First-principles data

At the DFT (PBEsol) level, Zr5Te (Cmmm) (at 8 GPa) shows a min. optical phonon freq. at Γ (imag. as negative) of 29.53 cm-1.
According to r2SCAN meta-GGA, 4H-ZnS (P63mc) (-0.5% uniaxial strain along [0001]) has a strain energy E<sub>s</sub> of 0.234 meV atom⁻¹ and a tension-positive uniaxial stress of -0.676 GPa.